| Formula | Space group | Functional | Result |
|---|---|---|---|
| orthorhombic CoAl3 | #63 | DFT-r2SCAN | E_hull 39 meV atom⁻¹; cohesive energy 4.20 eV atom⁻¹; DOS at EF 0.23 per eV per atom; Sommerfeld constant without mass enhancement 2.16 mJ/(mol K²); D_calc 4.26 g/cc |
| orthorhombic Au4ZnIn | #74 | DFT-r2SCAN | E_hull 45 meV atom⁻¹; cohesive energy 3.07 eV atom⁻¹; DOS at EF 0.29 per eV per atom; Sommerfeld constant without mass enhancement 4.08 mJ/(mol K²); D_calc 14.81 g/cc; formation energy with SOC -0.149 eV atom⁻¹ |
| orthorhombic V13Mo3 | #38 | DFT-r2SCAN | E_hull 9 meV atom⁻¹; cohesive energy 4.91 eV atom⁻¹; DOS at EF 1.22 per eV per atom; Sommerfeld constant without mass enhancement 46.1 mJ/(mol K²); D_calc 7.17 g/cc |
| V3Mo6Cr2 | C2/m | DFT-r2SCAN | E_hull 75 meV atom⁻¹; cohesive energy 5.01 eV atom⁻¹; DOS at EF 0.58 per eV per atom; Sommerfeld constant without mass enhancement 15.0 mJ/(mol K²); D_calc 8.67 g/cc |